Task: estimate the PBE result for hexagonal CsK [P-6m2].
Answer: magnetic moment per formula unit 0.00 μB

Task: estimate the r2SCAN+rVV10 result for RbLaTiO4 [P4/nmm].
Answer: magnetic moment 0.00 μB/formula unit

Task: estimate the r2SCANh result for monoclinic BaBiO2(NO3) [Cm].
Answer: net moment m per formula unit 0.00 μ_B

Task: estimate the r2SCAN result for rhombohedral Cr7Ge [R-3m].
Answer: M_tot 2.02 μB per formula unit